Compound & Space group & Method & Result \\
\hline
NaBiMgSe3 & P21/m & r2SCAN+rVV10 & mean Bader basin volume (Na) 9.3 Å³; mean Bader basin volume (Bi) 23.1 Å³; mean Bader basin volume (Mg) 6.4 Å³; mean Bader basin volume (Se) 35.4 Å³ \\
La12InSn3 & P4/mmm & r2SCAN meta-GGA & mean Bader basin volume (La) 29.2 Å³; mean Bader basin volume (In) 41.2 Å³; mean Bader basin volume (Sn) 41.9 Å³ \\
InAu$_{2}$Sr$_{8}$ & #12 & r2SCAN meta-GGA & mean Bader basin volume (Sr) 29.2 Å³; mean Bader basin volume (Au) 61.9 Å³; mean Bader basin volume (In) 79.0 Å³ \\
AgPt$_{3}$Sr$_{2}$Sb$_{4}$ & #115 & r2SCAN meta-GGA & mean Bader basin volume (Sr) 19.6 Å³; mean Bader basin volume (Pt) 26.6 Å³; mean Bader basin volume (Ag) 21.0 Å³; mean Bader basin volume (Sb) 24.8 Å³ \\
MoFeMg$_{2}$O$_{6}$ & #1 & r2SCAN+U & mean Bader basin volume (Mg) 4.7 Å³; mean Bader basin volume (Fe) 9.7 Å³; mean Bader basin volume (Mo) 8.5 Å³; mean Bader basin volume (O) 13.2 Å³ \\
GaScF$_{6}$ & #225 & r2SCAN meta-GGA & mean Bader basin volume (Sc) 8.1 Å³; mean Bader basin volume (Ga) 6.3 Å³; mean Bader basin volume (F) 15.6 Å³ \\
C$_{15}$H$_{23}$NO & #5 & r2SCAN+rVV10 & mean Bader basin volume (C) 9.5 Å³; mean Bader basin volume (H) 6.7 Å³; mean Bader basin volume (O) 16.1 Å³; mean Bader basin volume (N) 11.7 Å³ \\
YTaO$_{8}$Te$_{2}$ & #64 & r2SCAN meta-GGA & mean Bader basin volume (Y) 12.0 Å³; mean Bader basin volume (Ta) 9.2 Å³; mean Bader basin volume (Te) 17.4 Å³; mean Bader basin volume (O) 13.8 Å³ \\
Hf3CuZn12 & P4/mmm & r2SCAN meta-GGA & mean Bader basin volume (Hf) 14.9 Å³; mean Bader basin volume (Cu) 13.5 Å³; mean Bader basin volume (Zn) 15.5 Å³ \\
PtIr$_{3}$Sc$_{2}$Si$_{4}$ & #115 & r2SCAN meta-GGA & mean Bader basin volume (Sc) 11.2 Å³; mean Bader basin volume (Ir) 25.1 Å³; mean Bader basin volume (Pt) 21.3 Å³; mean Bader basin volume (Si) 9.9 Å³ \\
F6 Na1 Pd1 Rb1 & P312, trigonal & r2SCAN meta-GGA & mean Bader basin volume (Rb) 27.2 Å³; mean Bader basin volume (Na) 8.4 Å³; mean Bader basin volume (Pd) 10.4 Å³; mean Bader basin volume (F) 16.8 Å³ \\
C$_{11}$H$_{16}$NO$_{5}$P & #4 & r2SCAN+rVV10 & mean Bader basin volume (C) 9.6 Å³; mean Bader basin volume (H) 5.2 Å³; mean Bader basin volume (P) 3.5 Å³; mean Bader basin volume (O) 17.8 Å³; mean Bader basin volume (N) 12.5 Å³ \\
Mg$_{5}$Ca$_{3}$Si$_{8}$O$_{24}$ & #1 & r2SCAN meta-GGA & mean Bader basin volume (Ca) 11.5 Å³; mean Bader basin volume (Mg) 4.8 Å³; mean Bader basin volume (Si) 2.8 Å³; mean Bader basin volume (O) 14.8 Å³ \\
cotunnite (PbCl$_{2}$) & - & r2SCAN+rVV10 & mean Bader basin volume (Pb) 22.7 Å³; mean Bader basin volume (Cl) 27.9 Å³ \\
Ag5BiTe4 & Pmmn & r2SCAN+rVV10 & mean Bader basin volume (Ag) 20.5 Å³; mean Bader basin volume (Bi) 26.3 Å³; mean Bader basin volume (Te) 32.5 Å³ \\
IrInFeO$_{6}$ & #163 & r2SCAN+U & mean Bader basin volume (Fe) 8.1 Å³; mean Bader basin volume (In) 11.2 Å³; mean Bader basin volume (Ir) 10.5 Å³; mean Bader basin volume (O) 11.8 Å³ \\
C$_{25}$H$_{20}$N$_{2}$O$_{8}$ & #1 & r2SCAN+rVV10 & mean Bader basin volume (C) 9.5 Å³; mean Bader basin volume (H) 6.4 Å³; mean Bader basin volume (O) 16.2 Å³; mean Bader basin volume (N) 7.2 Å³ \\
C$_{13}$H$_{18}$Cl$_{2}$FeN$_{4}$O & #1 & r2SCAN+rVV10 & mean Bader basin volume (N) 14.4 Å³; mean Bader basin volume (H) 5.9 Å³; mean Bader basin volume (Fe) 10.0 Å³; mean Bader basin volume (C) 9.3 Å³; mean Bader basin volume (O) 15.9 Å³; mean Bader basin volume (Cl) 33.1 Å³ \\
Li3GeF7 & Cm & r2SCAN meta-GGA & mean Bader basin volume (Li) 3.3 Å³; mean Bader basin volume (Ge) 5.4 Å³; mean Bader basin volume (F) 15.9 Å³ \\
MnOHBr & #186 & r2SCAN+U+rVV10 & mean Bader basin volume (Mn) 11.5 Å³; mean Bader basin volume (O) 15.6 Å³; mean Bader basin volume (H) 2.1 Å³; mean Bader basin volume (Br) 29.4 Å³ \\
ZnAu$_{7}$Ag$_{4}$ & #2 & r2SCAN meta-GGA & mean Bader basin volume (Ag) 16.3 Å³; mean Bader basin volume (Au) 19.5 Å³; mean Bader basin volume (Zn) 12.2 Å³ \\
SnZnMg$_{14}$ & #38 & r2SCAN meta-GGA & mean Bader basin volume (Mg) 14.9 Å³; mean Bader basin volume (Zn) 35.7 Å³; mean Bader basin volume (Sn) 49.3 Å³ \\
UTl$_{2}$Te$_{2}$O$_{8}$ & #2 & r2SCAN meta-GGA & mean Bader basin volume (Tl) 30.9 Å³; mean Bader basin volume (U) 14.3 Å³; mean Bader basin volume (Te) 20.7 Å³; mean Bader basin volume (O) 15.7 Å³ \\
Ga$_{2}$Mo$_{3}$NbC$_{2}$ & #156 & r2SCAN meta-GGA & mean Bader basin volume (Nb) 13.5 Å³; mean Bader basin volume (Mo) 13.9 Å³; mean Bader basin volume (Ga) 17.0 Å³; mean Bader basin volume (C) 9.6 Å³ \\